Simulation summary

NaCo2Mo2O10H3 [C2/m] by hybrid DFT (HSE06) -> calculated energy gap 4.0 eV
Mg<sub>2</sub>GaO<sub>2</sub>(BO<sub>3</sub>) [Pbam] by DFT (r2SCAN) -> temperature coefficient of the valence band edge at 300 K (fixed lattice) 0.44 meV/K, fixed-lattice zero-point renormalisation of the valence band edge 420 meV, fixed-lattice ΔE<sub>VBM</sub>(300 K) 484 meV
MnAl<sub>2</sub>Br<sub>2</sub>Cl<sub>6</sub> [C2/m] by r²SCAN+U+rVV10 -> nearest-neighbour bond length d(Al–Cl) 2.10 Å, nearest-neighbour bond length d(Al–Br) 2.32 Å, nearest-neighbour bond length d(Mn–Cl) 2.55 Å
Rb<sub>3</sub>NbSeTe<sub>3</sub> [R3m], biaxial ε<sub>∥</sub> = +1.2%, (0001) plane by B1WC -> calculated minimum vertical band gap 2.099 eV